{"compound": "K2NaAlP2", "space_group": "Ibam", "system": "temperature: 300 K", "method": "r2SCAN+rVV10", "κL along a [W/(m·K)]": 3.0, "κL,b [W/(m·K)]": 1.9, "c-axis phonon thermal conductivity kph [W/(m·K)]": 4.2}
{"compound": "AsP3", "space_group": "Pm", "system": "temperature: 600 K", "method": "r2SCAN+rVV10", "third-order force as a percentage of the second-order force for classical thermal displacements": 23, "percentage contribution of four-phonon processes to the scattering of heat-carrying phonons": 11, "percentage of lattice thermal conductivity from wave-like tunnelling": 4}
{"compound": "Mg2Au3Ag4", "space_group": "C2/m", "method": "r2SCAN", "shortest center-to-vertex distance in the Au coordination polyhedron [Å]": 2.821, "d_max from Au to its first coordination shell [Å]": 2.986}
{"compound": "ordered Ba0.8Ca0.2Te", "space_group": "R-3m", "system": "temperature: 300 K", "method": "r2SCAN+rVV10", "median heat-carrier MFP [nm]": 23, "v_median of heat-carrying phonons [km/s]": 1.5, "median τ of heat-carrying phonons [ps]": 14}
{"compound": "La3Ta2P2N4", "space_group": "I4/mmm", "method": "r2SCAN", "⟨q_Bader⟩(La) [e]": 1.81, "⟨q_Bader⟩(Ta) [e]": 2.10, "⟨q_Bader⟩(P) [e]": -1.41, "⟨q_Bader⟩(N) [e]": -1.70}
{"compound": "Sr5Au2Ga", "space_group": "I4/mcm", "method": "r2SCAN", "asymmetry parameter η of the Ga EFG tensor": 0.00}
{"compound": "Sr2TiPt4Ga3", "space_group": "P-4m2", "method": "r2SCAN", "(ρλ)_max (worst transport axis) [×10⁻¹⁶ Ω m²]": 96.9}
{"compound": "Al3BN2Sb2", "space_group": "Cm", "method": "HSE06", "computed band gap [eV]": 0.00}
{"compound": "Ti5Ir4In", "space_group": "P4/mmm", "method": "r2SCAN", "ε′(633 nm)": 15, "imaginary dielectric function ε2(633 nm)": 25}
{"compound": "MgTlSb", "space_group": "Pnma", "method": "r2SCAN+rVV10", "density-of-states mass of conduction electrons [m_0]": 0.54, "300 K effective density of conduction-band states NC [cm^-3]": 9.9e+18, "ΔE to next CB [eV]": 0.00, "valence-band hole effective mass [m_0]": 0.61, "density of states effective mass of holes [m_0]": 2.0, "effective density of states at the valence band edge at 300 K [cm^-3]": 7e+19}
{"compound": "bismuth pyrotitanate (Bi2Ti2O7)", "space_group": "Fd-3m", "method": "r2SCAN", "E_form [eV per atom]": -2.38}
{"compound": "CaAg3Zn8", "space_group": "P3m1", "method": "r2SCAN", "cell volume per atom [Å^3/atom]": 16.1}
{"compound": "Ga3AsSb2", "space_group": "P3m1", "method": "HSE06", "DOS within ~0.2 eV of EF [states/eV per atom]": 0.018}
{"compound": "Ag6BrF7", "space_group": "R3", "method": "r2SCAN shifted to the HSE06 gap", "computed E_onset − Eg [eV]": 0.03, "photon energy at which the direct absorption coefficient reaches 10 μm⁻¹ [eV]": 0.33, "direct absorption coefficient at 589 nm [per μm]": 15, "theoretical maximum power conversion efficiency of a 0.5 μm thick solar cell from direct absorption [%]": 4.0}
{"compound": "FrNp2O6", "space_group": "P-1", "method": "r2SCAN", "magnetization M [Bohr magnetons per atom]": 0.00}
{"compound": "CsRbLiAlH6", "space_group": "P3m1", "method": "PBEsol+D3(BJ)", "average electron effective mass [m_0]": 0.40}
{"compound": "NbWO5(1-10) surface", "space_group": "P-1", "method": "r2SCAN+U", "E_surf [J/m^2]": 0.83}
{"compound": "CdSc2O4", "space_group": "Fd-3m", "method": "PBEsol, with HSE06's band energies", "acoustic-mode share of the resistance to electron transport, to the nearest 5 percent [%]": 0.00, "electron momentum relaxation time [fs]": 44, "μn from full matrix elements, maximum over axes [cm²/(V s)]": 190, "magnitude of the Seebeck coefficient at an electron concentration of 10¹⁸ cm⁻³ in that model [μV K⁻¹]": 320, "HSE06 electron DOS effective mass [m_0]": 0.39, "μ(m*_DOS/m0)^(3/2) for electrons [cm²/(V s)]": 47}
{"compound": "cubic LuMg (110) grown on bcc Mo (110)", "method": "r2SCAN+rVV10", "ideal work of separation [J/m^2]": 3.39, "closest atomic contact across the interface [Å]": 2.79, "interfacial contact potential [eV]": -0.72}
{"compound": "Mg3TaO2N2", "space_group": "P4/mmm", "method": "r2SCAN, from the optical spectrum", "Drude plasma frequency [eV]": 4.78}
{"compound": "LaSn2Se4", "space_group": "Cmcm", "method": "r2SCAN+rVV10", "occupation n_4p per Se atom": 4.5, "occupied Se 4p band centre relative to EF [eV]": -2.88}
{"compound": "Zn2Ge2P3Sb", "space_group": "C2", "method": "MS1", "computed band gap [eV]": 1.06}
{"compound": "Hf4C2PS", "space_group": "P-6m2", "method": "r2SCAN", "mean Bader atomic volume of hafnium [Å³]": 12.2, "mean Bader atomic volume of carbon [Å³]": 14.6, "mean Bader atomic volume of phosphorus [Å³]": 21.2, "mean Bader atomic volume of sulfur [Å³]": 20.8}
{"compound": "Ba3Pt8Sn", "space_group": "R3m", "method": "r2SCAN", "ε′(633 nm)": 5.8, "imaginary dielectric function ε2(633 nm)": 22}
{"compound": "ScHfBi", "space_group": "I4/mmm", "method": "r2SCAN", "reflectivity at 450 nm [%]": 43, "reflectivity at 550 nm [%]": 36, "reflectivity at 633 nm [%]": 46, "reflectivity at 650 nm [%]": 47}
{"compound": "PbHfO4", "space_group": "P2_12_12", "method": "HSE06", "computed band gap [eV]": 2.74}
{"compound": "Sn3Pb3S2Se4", "space_group": "C2", "system": "biaxial ε∥ = +1%, (010) plane", "method": "r2SCAN", "lattice constant a [Å]": 7.462, "cell length b [Å]": 12.87, "cell parameter along the c axis [Å]": 7.459, "density [g/cm³]": 6.681, "average nearest-neighbor distance [Å]": 2.871, "shortest center-to-vertex distance in the S coordination polyhedron [Å]": 2.736}
{"compound": "Tl2BaPaF8", "space_group": "I-4m2", "method": "r2SCAN", "cell volume per atom [Å^3/atom]": 19.1}
{"compound": "titanium (Ti)", "space_group": "Cmcm", "measured": "Ti (P63/mmc): Poisson's ratio 0.321 (isotropic), density 4.5 g/cm³ (wire), bulk modulus 104 GPa (293 K); Ti (phase not stated): shear modulus 44 GPa (listed as C44 of isotropic polycrystal); Ti (α, hcp, P63/mmc): Young's modulus 116 GPa (annealed)", "method": "r2SCAN", "modulus of rigidity (G) [GPa]": 48.5, "E [GPa]": 125, "Poisson's ratio (μ)": 0.29, "density [g/cm³]": 4.61, "modulus of hydrostatic compression [GPa]": 98.2, "universal anisotropic index": 0.30}
{"compound": "MnZr2TaO8", "space_group": "C2/m", "method": "r2SCAN+SOC", "MAE/V [MJ/m³]": 0.66, "anisotropy energy E_ani [meV per magnetic atom]": 0.60, "magnetocrystalline anisotropy field μ₀H_A [T]": 5.2, "magnetic hardness parameter √(K/(μ₀M_s²))": 2.83, "upper bound on (BH)_max [kJ/m³]": 21, "μ₀M_spin [T]": 0.32}
{"compound": "CaMg8Al4", "space_group": "I4/mmm", "method": "r2SCAN", "cell volume per atom [Å^3/atom]": 21.5}
{"compound": "ZrOsGe", "space_group": "P-62m", "method": "r2SCAN", "density [g/cm³]": 11.79, "ΔE vs. competing phases [meV atom⁻¹]": 21, "cohesion energy [eV per atom]": 6.55, "DOS at the Fermi level [per eV per atom]": 0.45}